crystal; space group; method; result
Zn₂FeCr₃O₈; R-3m, no. 166; r2SCAN+U; "density 5.35 g cm⁻³; decomposition energy ΔEd (compound minus competing phases) 0 meV atom⁻¹"
AgCoF₅; C2/c, no. 15; r2SCAN+U; density 4.93 g cm⁻³